First-principles data

We ran r2SCAN on monoclinic AuPt₆Rh (C2/m) and found that its ΔHf is 0.03 eV/atom.

When monoclinic manganese(II) metavanadate (MnV₂O₆) (C2/m) is calculated with r²SCAN+U, the ΔHf is -2.33 eV/atom. When it is measured, the formation enthalpy is -477.9 kcal/mol (298 K, calorimetry).